Computed values

1. Pd9CrSc2 (space group P4/mmm, #123): DFT (r2SCAN) field gradient Vzz (Sc) -0.11 ×10²¹ V/m², field gradient's asymmetry (Sc) 0.00, quadrupole coupling size (Sc) 0.561 MHz, highest NQR line (Sc) 0.120 MHz, field gradient Vzz (Cr) -0.62 ×10²¹ V/m², field gradient's asymmetry (Cr) 0.00
2. NiSr2O3F (space group I4mm, #107): r2SCAN+U plasma frequency 0.88 eV, rms Fermi velocity 1.19 ×10⁵ m/s, resistivity times mean free path 97.1 ×10⁻¹⁶ Ω m², lowest plasma frequency 0.18 eV, highest plasma frequency 1.07 eV, resistivity times mean free path along best axis 66.6 ×10⁻¹⁶ Ω m²